| formula | symmetry | functional | result |
|---|---|---|---|
| Fe2TcO5 | P-3c1 | r²SCAN+U | volume of the conventional unit cell (Z = 6) 503.0 Å³ |
| SnGeCO6 | P312 | DFT-HSE06 | volume of the conventional unit cell (Z = 1) 79.89 Å³ |
| PtPdSe4 | P21/c | DFT-PBEsol | unit cell volume 261.1 Å³; number of formula units Z 2; volume per atom 21.75 Å³ |
| RuN2 | Pnnm | DFT-r2SCAN | volume of the conventional unit cell 53.88 Å³; number of atoms in the cell 6 |
| CuSbTe | C2/m | rev-vdW-DF2 | cell volume (12 atoms) 334.4 Å³; volume per atom 27.87 Å³ |
| PrRh3B2 | P6/mmm | DFT-r2SCAN | unit cell volume (Z = 1) 81.24 Å³; volume per atom 13.54 Å³ |
| Gd3Fe2Co9Ni4 | P6/mmm | DFT-r2SCAN | unit cell volume (18 atoms) 250.7 Å³; volume per atom 13.93 Å³ |
| Li2SnS2 | P-3m1 | DFT-r2SCAN | volume of the conventional unit cell (Z = 1) 97.95 Å³; volume per atom 19.59 Å³ |
| Ag2SeO3 | P21/c | r²SCAN+rVV10 | volume of the conventional unit cell 337.4 Å³; number of atoms in the cell 24 |
| SrLaAg2 | Fm-3m | DFT-r2SCAN | volume of the unit cell (16 atoms) 451.7 Å³; volume per atom 28.23 Å³ |
| NiMnFeO4 | Imma | r²SCAN+U | unit cell volume 291.5 Å³; number of atoms in the cell 28; volume per atom 10.41 Å³ |
| CaZrS3 | R32 | PET-MAD-S 1.6+D3(BJ) (machine-learned potential) | unit cell volume (hexagonal axes, Z = 6) 705.2 Å³ |
| Ruddlesden-Popper Sr3Mo2O7 | - | DFT-r2SCAN | unit cell volume (Z = 2) 325.4 Å³ |
| ScAlO3 | R-3 | DFT-r2SCAN | unit cell volume (hexagonal axes) 300.9 Å³; number of formula units Z 6 |
| CaGe2Te3 | Immm | DFT-PBEsol | volume of the unit cell 333.9 Å³; number of atoms in the cell 12 |
| PHS2 | Pna21 | r²SCAN+rVV10 | conventional cell volume (Z = 4) 312.3 Å³ |